At the DFT (r2SCAN) level, tetragonal CuZn2GaTe4 [I-4] shows a unit-cell volume (16 atoms) of 447.0 Å³.

At the DFT (PBE) level, tetragonal FeCu3 [P4/mmm] shows a unit-cell volume of 47.85 Å³, a number of formula units Z of 1 and a volume per atom of 11.96 Å³.

At the DFT (PBE) level, Mn [Fm-3m] (remark: doubtful) shows a unit-cell volume of 42.92 Å³ and a number of atoms in the cell of 4.

At the DFT (r2SCAN) level, Li8YMg48Sc7O64 [I4/mmm] shows a unit-cell volume of 2417 Å³ and a number of formula units Z of 2.

At the r²SCAN+rVV10 level, triclinic Cs8CrO5(N3)3F [P1] shows a unit-cell volume of 557.8 Å³ and a number of atoms in the cell of 24.

According to DFT (r2SCAN), orthorhombic SrZn2O3 [Immm] has a unit-cell volume of 147.7 Å³ and a number of atoms in the cell of 12.

At the DFT (r2SCAN) level, tetragonal IrZnGe [P4/nmm] shows a unit-cell volume (Z = 2) of 95.70 Å³.

At the DFT (PBE) level, cubic Y4P2Te3 [P-43m] shows a unit-cell volume (Z = 1) of 333.4 Å³.

At the DFT (PBEsol) level, LaScO2Te [I4mm] shows a unit-cell volume of 186.6 Å³ and a number of atoms in the cell of 10.

At the DFT (PBE) level, trigonal RuCo2 [P-3m1] shows a unit-cell volume (Z = 1) of 36.15 Å³ and a volume per atom of 12.05 Å³.

According to DFT (r2SCAN), Y2IrAu [P4/mmm] has a unit-cell volume (4 atoms) of 86.04 Å³.

According to DFT (r2SCAN), rhombohedral EuPtH6 [R-3m] has a unit-cell volume (hexagonal axes) of 239.0 Å³ and a number of atoms in the cell of 24.

At the DFT (PBE) level, monoclinic B2S3 (remark: it relaxed far from the starting structure) shows a unit-cell volume (40 atoms) of 1070 Å³.

According to DFT (PBEsol), tetragonal InGaO3 [I4/mcm] has a unit-cell volume of 216.5 Å³ and a number of formula units Z of 4.

At the DFT (PBEsol) level, tetragonal Hf2Ni2PbSi [P-4m2] shows a unit-cell volume (6 atoms) of 104.0 Å³.

According to r²SCAN+rVV10, Ba4ZrAs4 [P-43n] has a unit-cell volume of 2531 Å³ and a number of atoms in the cell of 72.